DFT results

Calculations on LiHg2GaS4 (Pmn21) with DFT-r2SCAN yield a total spin moment of 0.00 μB per formula unit.
With r²SCAN+rVV10, we obtain for TaO₂(OH) (Ima2, No. 46) a total spin moment of 0.00 μB per formula unit.
With DFT-PBE, we obtain for YTaVB₆ (P6mm, No. 183) a total spin moment of 0.00 μB per formula unit.
With MS-PBEl, we obtain for MnGe₂ (I4/mcm, No. 140) (remark: other calculations of this phase find no net moment) a total spin moment of 1.77 μB per formula unit.
Calculations on Bi₃Se₄Br (C2/m, No. 12) with r²SCAN+rVV10 yield a total spin moment of 0.00 μB per formula unit.
Calculations on TaVSbTe₆ (P-31c, No. 163) with r²SCAN+rVV10 yield a total spin moment of 0.00 μB per formula unit.
With r²SCAN+rVV10, we obtain for TlVCl₃ (Pnma, No. 62) a total spin moment of 0.00 μB per formula unit.
With DFT-r2SCAN, we obtain for Cu21Mn3Si3O12(PO4)5 (P3) a total spin moment of 0.00 μB per formula unit.
Calculations on Sr₂ZnGaS (R3m, No. 160) with DFT-r2SCAN yield a total spin moment of 0.00 μB per formula unit.
With DFT-r2SCAN, we obtain for PuIr3B2 (P6/mmm) a total spin moment of 0.00 μB per formula unit.
Calculations on Ni₄GaAs (Pmn2₁, No. 31) with DFT-r2SCAN yield a total spin moment of 0.00 μB per formula unit.
With DFT-r2SCAN, we obtain for Ir₂CoGa (Fm-3m, No. 225) a total spin moment of 2.61 μB per formula unit.
With DFT-r2SCAN, we obtain for Tm₆InSn (Fm-3m, No. 225) (remark: 4f moments left out) a total spin moment of 3.32 μB per formula unit.
Calculations on NaV3O8 (P21/m) with r²SCAN+rVV10 yield a total spin moment of 0.00 μB per formula unit.
With r²SCAN+rVV10, we obtain for orthorhombic BaCu₂S₂ a total spin moment of 0.00 μB per formula unit.
With r²SCAN+U+rVV10, we obtain for Ca₂Ni₅O₁₂ (P-1, No. 2) a total spin moment of 0.00 μB per formula unit.